Calculated properties

[r2SCAN+rVV10] tetragonal Ca2K2SbP (P4mm): electrons per atom (filled shells, P 3p) = 4.9, band centre from the valence band top (filled shells, P 3p) = -0.69 eV
[r2SCAN+rVV10] AlInAs2(100) [zincblende (110)] grown on Cu2SiS3(010): work of separation = 0.614 J/m², shortest distance across = 2.30 Å, interface dipole = -0.402 eV